Within r²SCAN, BaPd2As2 [I4/mmm] is found to have a vibrational entropy at 50 K of 28.0 J/(mol K), a vibrational entropy at 100 K of 81.5 J/(mol K), a vibrational entropy at 200 K of 156.0 J/(mol K), a vibrational entropy at 298 K of 203.5 J/(mol K), a vibrational entropy at 600 K of 289.5 J/(mol K) and a vibrational entropy at 1000 K of 352.5 J/(mol K). Sr4(CN2)N2 [Pnma, No. 62] was studied in r²SCAN, where its vibrational entropy at 50 K equals 25.2 J/(mol K), its vibrational entropy at 100 K equals 81.9 J/(mol K), its vibrational entropy at 200 K equals 178.2 J/(mol K), its vibrational entropy at 298 K equals 247.5 J/(mol K), its vibrational entropy at 600 K equals 385.2 J/(mol K) and its vibrational entropy at 1000 K equals 493.2 J/(mol K). ZnV2S4 [Ima2, No. 46] was studied in r²SCAN, where its vibrational entropy at 50 K equals 9.8 J/(mol K), its vibrational entropy at 100 K equals 43.4 J/(mol K), its vibrational entropy at 200 K equals 118.3 J/(mol K), its vibrational entropy at 298 K equals 176.4 J/(mol K), its vibrational entropy at 600 K equals 290.5 J/(mol K) and its vibrational entropy at 1000 K equals 378.0 J/(mol K). Ba3CuPtO6 [C2/c, No. 15] was studied in r²SCAN, where its vibrational entropy at 50 K equals 26 J/(mol K), its vibrational entropy at 100 K equals 87 J/(mol K), its vibrational entropy at 200 K equals 196 J/(mol K), its vibrational entropy at 298 K equals 282 J/(mol K), its vibrational entropy at 600 K equals 455 J/(mol K) and its vibrational entropy at 1000 K equals 591 J/(mol K). Mg2(PO4)(OH) [Pnma, No. 62] was studied in r²SCAN, where its vibrational entropy at 50 K equals 4.5 J/(mol K), its vibrational entropy at 100 K equals 23.4 J/(mol K), its vibrational entropy at 200 K equals 75.6 J/(mol K), its vibrational entropy at 298 K equals 125.1 J/(mol K), its vibrational entropy at 600 K equals 241.2 J/(mol K) and its vibrational entropy at 1000 K equals 342.0 J/(mol K). La4O4Se3 [Amm2] was studied in r²SCAN, where its vibrational entropy at 50 K equals 37 J/(mol K), its vibrational entropy at 100 K equals 114 J/(mol K), its vibrational entropy at 200 K equals 244 J/(mol K), its vibrational entropy at 298 K equals 338 J/(mol K), its vibrational entropy at 600 K equals 518 J/(mol K) and its vibrational entropy at 1000 K equals 656 J/(mol K). Ba3Si2B6O16 [P-1, No. 2] was studied in r²SCAN, where its vibrational entropy at 50 K equals 32 J/(mol K), its vibrational entropy at 100 K equals 105 J/(mol K), its vibrational entropy at 200 K equals 256 J/(mol K), its vibrational entropy at 298 K equals 392 J/(mol K), its vibrational entropy at 600 K equals 729 J/(mol K) and its vibrational entropy at 1000 K equals 1034 J/(mol K). Within r²SCAN, double perovskite Cs2NaInF6 is found to have a vibrational entropy at 50 K of 40 J/(mol K), a vibrational entropy at 100 K of 116 J/(mol K), a vibrational entropy at 200 K of 240 J/(mol K), a vibrational entropy at 298 K of 326 J/(mol K), a vibrational entropy at 600 K of 492 J/(mol K) and a vibrational entropy at 1000 K of 617 J/(mol K). Within r²SCAN, hexagonal Y2O2S [P-3m1, No. 164] is found to have a vibrational entropy at 50 K of 5.0 J/(mol K), a vibrational entropy at 100 K of 24.5 J/(mol K), a vibrational entropy at 200 K of 71.0 J/(mol K), a vibrational entropy at 298 K of 109.5 J/(mol K), a vibrational entropy at 600 K of 188.5 J/(mol K) and a vibrational entropy at 1000 K of 250.5 J/(mol K). Within r²SCAN, AlCrSe3 [Pnma, No. 62] is found to have a vibrational entropy at 50 K of 16.0 J/(mol K), a vibrational entropy at 100 K of 50.5 J/(mol K), a vibrational entropy at 200 K of 111.0 J/(mol K), a vibrational entropy at 298 K of 154.5 J/(mol K), a vibrational entropy at 600 K of 237.5 J/(mol K) and a vibrational entropy at 1000 K of 300.5 J/(mol K). Rb4PbO4 [P-1] was studied in r²SCAN, where its vibrational entropy at 50 K equals 61.2 J/(mol K), its vibrational entropy at 100 K equals 144.0 J/(mol K), its vibrational entropy at 200 K equals 260.1 J/(mol K), its vibrational entropy at 298 K equals 339.3 J/(mol K), its vibrational entropy at 600 K equals 487.8 J/(mol K) and its vibrational entropy at 1000 K equals 600.3 J/(mol K). Within r2SCAN+rVV10, RbCdCl3 [Pnma] is found to have a vibrational entropy at 50 K of 32.5 J/(mol K), a vibrational entropy at 100 K of 83.5 J/(mol K), a vibrational entropy at 200 K of 156.0 J/(mol K), a vibrational entropy at 298 K of 203.0 J/(mol K), a vibrational entropy at 600 K of 288.5 J/(mol K) and a vibrational entropy at 1000 K of 352.0 J/(mol K).